Computed values

According to PBEsol, LuB2C (Pbam, #55) has a cell volume per atom of 10 Å^3/atom.
At the r2SCAN+SOC level, Au2Cu2Mn (C2/m, #12) shows a hardness parameter κ of 1.33, a BH_max limit of 90 kJ/m³ and a spin-only magnetisation of 0.67 T.
At the r²SCAN level, Sn2AgCuCa (I-4m2, #119) shows an ε1 at 633 nm of 1.6 and a dielectric loss factor ε″ at 633 nm wavelength of 12.
At the r²SCAN level, RhPt3 (P4/mmm) shows a ΔHf of 0.0 eV/atom.